With r2SCAN+SOC, we obtain for Ti<sub>3</sub>SbO<sub>2</sub> (No. 164) a unit cell volume (6 atoms) of 77.11 Å³ and a volume per atom of 12.85 Å³. With r2SCAN+rVV10, we obtain for RuIn7Ga8Sb16 (I-42m) a unit cell volume of 1975 Å³, a number of formula units Z of 2 and a volume per atom of 30.86 Å³. With r2SCAN+rVV10, we obtain for C<sub>10</sub>H<sub>8</sub>N<sub>2</sub> (No. 14) a unit cell volume (Z = 2) of 402.7 Å³. With DFT-r2SCAN, we obtain for Ti3W2Rh (P4/mmm) a unit cell volume of 92.92 Å³, a number of formula units Z of 1 and a volume per atom of 15.49 Å³. With rVV10, we obtain for C<sub>8</sub>H<sub>12</sub>N<sub>4</sub> (No. 2) a unit cell volume of 220.7 Å³ and a number of formula units Z of 1. Calculations on ScGa<sub>2</sub>N<sub>3</sub> (No. 156) with DFT-r2SCAN yield a unit cell volume of 74.78 Å³, a number of formula units Z of 1 and a volume per atom of 12.46 Å³. Calculations on LaAgI<sub>4</sub> (No. 12) with r2SCAN+rVV10 yield a unit cell volume of 474.8 Å³ and a number of formula units Z of 2. With DFT-r2SCAN, we obtain for Tm<sub>6</sub>Pd<sub>2</sub>Al (No. 71) a unit cell volume (Z = 4) of 889.2 Å³.